DFT results

Within MS1, Al2NbCu in #123 is found to have a conventional cell volume (4 atoms) of 58.83 Å³ and a volume per atom of 14.71 Å³.
GaPbPt4Y2 in #149 was studied in SevenNet-l3i5 (machine-learned potential), where its conventional cell volume (24 atoms) equals 488.1 Å³.
NiNa6O4 in #9 was studied in r2SCAN+U, where its conventional cell volume equals 571.1 Å³ and its number of atoms in the cell equals 44.
Within r2SCAN+U+rVV10, Co2TeO6 in #14 is found to have a conventional cell volume (Z = 2) of 190.8 Å³.
Within DFT-r2SCAN, GaCuCa in #12 is found to have a conventional cell volume of 234.0 Å³ and a number of formula units Z of 4.
Within PBE+D3, zinc-blende cadmium sulphide in #216 is found to have a conventional cell volume (Z = 4) of 202.9 Å³ and a volume per atom of 25.36 Å³.
LaNiZnGa2 in I-4m2 was studied in MACE-MPA-0 (machine-learned potential), where its conventional cell volume equals 189.8 Å³ and its number of atoms in the cell equals 10.
Y2TiN in Immm was studied in DFT-r2SCAN, where its conventional cell volume (8 atoms) equals 171.1 Å³.